Calculated properties

HoPdAs (210) surface (#62), terminated by As over Ho
functional: r2SCAN
surface energy: 0.96 J/m2

anti-Th3P4-type Pr4Bi3 (110) surface, terminated by half a plane of Pr over Bi
functional: r2SCAN+rVV10
surface energy: 1.07 J/m2

BaMgZn2Al (001) surface (#119), terminated by half a plane of Ba over Zn
functional: r2SCAN
surface energy: 0.83 J/m2

Sc3As2Se (001) surface (#71), t_film = 11.5 Å
functional: optB88-vdW
remark: doubtful: it includes the strain energy of another functional's geometry
surface energy: 1.72 J/m2

CdBeGe2N4 (I-4), (101) surface
functional: r2SCAN
remark: may be polar
surface energy: 1.84 J/m2

ZrNbCAs (11-20) surface (#164), t_film = 6.7 Å
functional: PET-OMat-S (machine-learned potential)
surface energy: 2.00 J/m2

CuSe (F-43m), (311) surface
functional: r2SCAN
surface energy: 0.47 J/m2

ordered Sn0.25Ge0.5Si0.25 (103) surface (#122)
functional: r2SCAN
surface energy: 1.10 J/m2